{"formula": "LuGaO3", "sg": "P6_3cm", "xc": "r2SCAN", "remark": "signs depend on the cell's orientation", "second-order NLO tensor element d33 [pm/V]": 0.88, "second-order NLO tensor element d31 [pm/V]": -0.46}